Computed values

CrInBF6 (space group P1, No. 1); HLE17; net moment: 4.00 μB/formula unit
CdGe5Te6 (space group Cm); r2SCAN+rVV10; net moment: 0.00 μB/formula unit
SmCuSb2 (space group P4/nmm); PBEsol (remark: 4f moments left out); net moment: 0.00 μB/formula unit
AlRuLa2O6 (space group Fm-3m, No. 225); PBE (remark: another spin order may be lower); net moment: 0.87 μB/formula unit
PrAsTe (space group Pnma, No. 62); r²SCAN (remark: other calculations of this phase find no net moment); net moment: 2.00 μB/formula unit
MgInSi (space group P21/c); r²SCAN; net moment: 0.00 μB/formula unit
Sc2NiB4O10 (space group P21/c, No. 14); r2SCAN+U; net moment: 2.00 μB/formula unit
Ni2Pt2Co3Mn (space group P-4m2, No. 115); PBEsol (remark: another spin order may be lower); net moment: 10.51 μB/formula unit
Tl5TmNa2 (space group P4/mmm, No. 123); r²SCAN (remark: 4f moments left out); net moment: 0.00 μB/formula unit
Pd3HgTe4 (space group C2/m, No. 12); r2SCAN+rVV10; net moment: 0.00 μB/formula unit
K2ThF6 (space group P-62m); r2SCAN+rVV10; net moment: 0.00 μB/formula unit
OsLaO4 (space group Cmc21, No. 36); HSE06; net moment: 0.00 μB/formula unit
ScNi2PbO6 (space group R3, No. 146); r2SCAN+U; net moment: 3.0 μB/formula unit
Zn5Ag5Mg2 (space group C2/m, No. 12); r2SCAN+rVV10; net moment: 0.00 μB/formula unit
AuPd2 (space group Immm, No. 71); r²SCAN; net moment: 0.44 μB/formula unit
NiNbSi2 (space group P4/nmm, No. 129); SOGGA; net moment: 0.21 μB/formula unit